Simulation summary

When Ag1 Al1 Cs2 F6 (Fm-3m, cubic) is calculated with PET-MAD-S 1.6 (machine-learned potential), the formation energy is -3.1 eV per atom.

We ran DFT-r2SCAN on Co1 Pt9 Ti2 (P4/mmm, tetragonal) and found that its plasma frequency is 3.18 eV, its rms Fermi velocity is 3.16 ×10⁵ m/s, its resistivity times mean free path is 17.9 ×10⁻¹⁶ Ω m², its lowest plasma frequency is 3.17 eV, its highest plasma frequency is 3.21 eV and its resistivity times mean free path along best axis is 17.5 ×10⁻¹⁶ Ω m².

When C1 Hf4 (Pm-3m, cubic) is calculated with DFT-PBEsol, the lowest optical phonon at the zone centre (negative if imaginary) is 92.18 cm⁻¹.

We ran r2SCAN+rVV10 on Br5 Ca4 Sb1 (C2/m, monoclinic) and found that its volume is 33 Å³ per atom.

We ran r2SCAN+rVV10 on Ag2 Ge1 Hg1 Se1 Te3 (Cm, monoclinic) and found that its mean on site force constant (Ag) is 56 N/m, its mean on site force constant (Hg) is 56 N/m, its mean on site force constant (Ge) is 159 N/m, its mean on site force constant (Te) is 109 N/m and its mean on site force constant (Se) is 112 N/m.

We ran DFT-HSE06 on Er2 Pb1 S4 (Pnma, orthorhombic) (remark: 4f levels left out) and found that its calculated band gap is 3.1 eV.

We ran DFT-r2SCAN on Ba4 Ir3 Lu1 O12 (R-3m, rhombohedral) and found that its field gradient Vzz (Lu) is 2.00 ×10²¹ V/m², its field gradient's asymmetry (Lu) is 0.06, its quadrupole coupling size (Lu) is 169 MHz and its highest NQR line (Lu) is 36.2 MHz.

We ran r2SCAN+SOC on holes in ZnSnAsP (R3m) (remark: The undoped crystal's own electrons and holes change the coefficient by 10 μV/K or more up to 10¹⁹ per cm³ at 600 K and up to 10¹⁹ at 900 K, and the second set's often at heavier doping and lower temperature too. Those values, of which some even have their sign reversed, hang on the gap, and on giving electrons and holes the same relaxation time. r2SCAN usually makes a gap too narrow. HSE06 gives these bands a gap of 0.57 eV) and found that its highest power factor over relaxation time (300 K) is 9.0 ×10¹⁰ W/(m K² s), its highest power factor over relaxation time (600 K) is 25 ×10¹⁰ W/(m K² s) and its highest power factor over relaxation time (900 K) is 42 ×10¹⁰ W/(m K² s).

When KCaBr3 (potassium calcium bromide) (Pnma, orthorhombic) (temperature: 300 K) is calculated with r2SCAN+rVV10, the cubic forces at classical thermal displacements percent of harmonic is 28, the four phonon percent of heat carrying phonons scattering is 25 and the tunnelling percent of conductivity is 35.

When the (001) Ca2 O4 Ti1 surface (Fddd, orthorhombic) (terminated by 2 O over Ca2Ti, from the bulk band edges) is calculated with DFT-HSE06, the surface ionization energy is 7.6 eV.

When Ca1 Mg2 S3 (P-3m1, trigonal) is calculated with DFT-r2SCAN, the formation energy is -1.9 eV per atom.

When Al5 Zr3 (I4/mmm, tetragonal) is calculated with DFT-r2SCAN, the resistivity times mean free path along worst axis is 24.3 ×10⁻¹⁶ Ω m².

When PaRuV2O8 (Cmmm) is calculated with r2SCAN+U shifted to the HSE06 gap, the refractive index at long wavelengths is 2.87, the electronic permittivity is 8.26, the refractive index at 589 nm is 4.11, the birefringence at long wavelengths is 0.519, the birefringence at 589 nm is 2.353 and the onset of direct absorption at 1 per μm is 1.61 eV.

We ran DFT-PBEsol on Zn4SSe2Te (P-4m2) and found that its density is 5.255 g/cm³, its mean distance to the nearest neighbour is 2.434 Å, its lattice constant a is 4.027 Å, its lattice constant c is 11.29 Å and its mean distance from the Zn site to its 4 nearest neighbours is 2.461 Å.

We ran DFT-r2SCAN on Ca1 Ga1 In1 Sc1 (P4mm, tetragonal) and found that its resistivity times mean free path along worst axis is 17.3 ×10⁻¹⁶ Ω m².

We ran DFT-r2SCAN on Ca3Y5S8 (R-3m) and found that its unscreened plasma energy of free electrons is 4.51 eV, its least unscreened plasma energy over polarisations is 4.21 eV, its lowest plasmon is 2.45 eV, its width of clear window above plasmon is 1.49 eV, its plasmonic quality −ε1/ε2 at 633 nm is 2.2 and its sunlight absorbed by an opaque piece is 36 %.

When Ag2 In2 S1 Te3 (C2, monoclinic) is calculated with r2SCAN+rVV10, the electron density of states mass is 0.085 m_e, the effective density of conduction states at 300 K is 6.2e+17 per cm³, the distance to the next conduction band is 1.67 eV, the hole mass is 0.50 m_e, the hole density of states mass is 0.63 m_e and the effective density of valence states at 300 K is 1.3e+19 per cm³.

When BaNiO3(11-20) (P63/mmc) with an YN(100) (Fm-3m) overlayer is calculated with r2SCAN+rVV10 with HSE06 band edges, the valence offset (film less substrate) is 2.51 eV and the conduction offset (film less substrate) is 0.38 eV.

Experiment gives Fe3(PO4)2·8H2O (C2/m) a density of 2.7 g/cm³ (vivianite, specific gravity). We ran r2SCAN+U+rVV10 on vivianite (Fe3(PO4)2·8H2O) and found that its energy above hull is 0.0 meV/atom and its density is 2.79 g/cm³.

When Hf2 N2 Sc1 (Immm, orthorhombic) is calculated with DFT-r2SCAN, the electrons per atom (filled shells, Sc 3d) is 1.8, the band centre from the Fermi level (filled shells, Sc 3d) is -2.23 eV, the electrons per atom (filled shells, Hf 5d) is 2.6, the band centre from the Fermi level (filled shells, Hf 5d) is -3.11 eV, the electrons per atom (filled shells, N 2p) is 4.1 and the band centre from the Fermi level (filled shells, N 2p) is -5.15 eV.

We ran r2SCAN+SOC on K2 P1 Rb1 S4 (I-42m, tetragonal) and found that its electron effective mass is 0.82 electron masses.

When Ba2 F1 O3 Sc1 (P4/nmm, tetragonal) is calculated with DFT-r2SCAN, the bulk over shear modulus is 2.13, the longitudinal sound speed is 5.22 km/s, the transverse sound speed is 2.80 km/s, the mean sound speed is 3.13 km/s, the Debye temperature is 364 K and the minimum lattice thermal conductivity is 0.92 W/(m K).

When Hf2 Rh1 Zr3 (R-3m, rhombohedral) is calculated with DFT-r2SCAN, the resistivity times mean free path, ρλ (along c) is 10.64 10⁻¹⁶ Ω m².

When Ba4 La1 O12 Zr3 (Im-3m, cubic) is calculated with DFT-r2SCAN, the interband ε2 (3 eV) is 0.04 and the interband ε2 (5 eV) is 1.2.